* Ni21Ge2B6 in Fm-3m: r²SCAN electronic density of states at the Fermi level N(EF) 0.56 per eV per atom
* AlNiGd in P-62m: r²SCAN electronic density of states at the Fermi level N(EF) 0.62 per eV per atom
* Ni2PaH6 in P6/mmm: r²SCAN electronic density of states at the Fermi level N(EF) 0.22 per eV per atom
* Ga5AuSc in P4/mmm: r²SCAN electronic density of states at the Fermi level N(EF) 0.34 per eV per atom
* tetragonal pentatantalum trisilicide: r²SCAN electronic density of states at the Fermi level N(EF) 0.42 per eV per atom
* Ni5Sc4Y in P4/mmm: r²SCAN electronic density of states at the Fermi level N(EF) 0.58 per eV per atom
* Nb6ZnS8 in P-3: r²SCAN electronic density of states at the Fermi level N(EF) 0.35 per eV per atom
* VNb2Ti2B6 in Cmmm: r²SCAN electronic density of states at the Fermi level N(EF) 0.21 per eV per atom